Within r2SCAN+rVV10, FeRh₂In (space group R3̄m) (remark: not the ground state) is found to have a magnetic moment of 0.00 μB/formula unit.